Calculated properties

crystal  space group  functional  remark  result
CdAl₄As₄Te  R3m, No. 160  PET-OMat-S (machine-learned potential)  -  unit cell volume (hexagonal axes, 30 atoms) 767.9 Å³
MoSi2-type Ti2Pd  I4/mmm  MEAM (force field)  doubtful: it relaxed to a cell whose proportions differ from the given one's by over 8%  unit cell volume 96.49 Å³; number of atoms in the cell 6
NaYRu₃Si₃  P4/nmm, No. 129  r²SCAN  -  unit cell volume 280.5 Å³; number of formula units Z 2
sodium hexafluorophosphate (NaPF₆)  Fm3̄m, No. 225  DFT-LDA  -  unit cell volume (Z = 4) 444.1 Å³
MnGeTe₃  R3̄, No. 148  r²SCAN  -  unit cell volume (hexagonal axes) 892.2 Å³; number of atoms in the cell 30
TaW₄  I4/m, No. 87  r²SCAN  -  unit cell volume 162.4 Å³; number of formula units Z 2; volume per atom 16.24 Å³
MnP-type WP  Pnma  PET-MAD-S 1.6 (machine-learned potential)  -  unit cell volume (8 atoms) 116.3 Å³
OsSe₆  P2₁/c, No. 14  r²SCAN+rVV10  -  unit cell volume (14 atoms) 340.2 Å³